DFT results

compound  space group  case  functional  remark  result
Ba₂SrRuO₆  R-3, no. 148  -  PBEsol  not the ground state  lowest optical phonon frequency at Γ (imaginary shown as negative) 50.55 cm-1
SrLaO₄  Cm, no. 8  +0.75% biaxial strain in the (100) plane  PBEsol  -  lowest optical phonon frequency at Γ (imaginary shown as negative) 99.52 cm-1
BaWPO₆  P312, no. 149  -  N12  -  lowest optical phonon frequency at Γ (imaginary shown as negative) 84.84 cm-1
Ti₃MoPb₂  Cmmm, no. 65  -  HSE06  -  lowest optical phonon frequency at Γ (imaginary shown as negative) 86.20 cm-1
HfV₂Ga₄  I4/mmm, no. 139  -  PET-OMAD-S (machine-learned potential)  -  lowest optical phonon frequency at Γ (imaginary shown as negative) 97.46 cm-1
1T-palladium diselenide  -  -  HSE06+D3(BJ)  -  lowest optical phonon frequency at Γ (imaginary shown as negative) 132.3 cm-1
CdIr₂Sn₂  P-3m1, no. 164  +3% biaxial strain in the (0001) plane, other dimensions held  HISS  -  lowest optical phonon frequency at Γ (imaginary shown as negative) 65.48 cm-1
BaSrAuBi  F-43m, no. 216  -  HSE06  -  lowest optical phonon frequency at Γ (imaginary shown as negative) 36.78 cm-1
Sc₂Co  I4/mcm, no. 140  -  PBEsol  -  lowest optical phonon frequency at Γ (imaginary shown as negative) 98.22 cm-1
γ-tungstia  -  -2% uniaxial strain along [100]  HSE06  doubtful: the cell isn't fully relaxed  lowest optical phonon frequency at Γ (imaginary shown as negative) 39.46 cm-1
ScAlCO  P6₃mc, no. 186  -1.6% uniaxial strain along [1-100]  r2SCAN  -  lowest optical phonon frequency at Γ (imaginary shown as negative) 128.8 cm-1; average κ_L at 300 K 30.61 W m-1 K-1; lattice thermal conductivity perpendicular to the c axis at 300 K 32.55 W m-1 K-1; κ_L,c(300 K) 26.73 W m-1 K-1; κ_l,avg (300 K, no isotope scattering) 30.64 W m-1 K-1
Pt₃Zn  I4/mmm, no. 139  -  optB88-vdW  -  lowest optical phonon frequency at Γ (imaginary shown as negative) 82.81 cm-1
TaPd2  Immm  -  HSE06  -  lowest optical phonon frequency at Γ (imaginary shown as negative) 122.6 cm-1
YSc3O8  Cm  -  PBEsol  -  lowest optical phonon frequency at Γ (imaginary shown as negative) 148.1 cm-1; average ε_∞ 4.737; n_∞ (orientational average) 2.176
iron diarsenide  I4/mcm, no. 140  -  HSE06  -  lowest optical phonon frequency at Γ (imaginary shown as negative) 106.9 cm-1
K₂HfF₄BrCl  Cm, no. 8  -  r2SCAN  -  lowest optical phonon frequency at Γ (imaginary shown as negative) 34.10 cm-1; average ε_∞ 2.370; n_∞ (orientational average) 1.539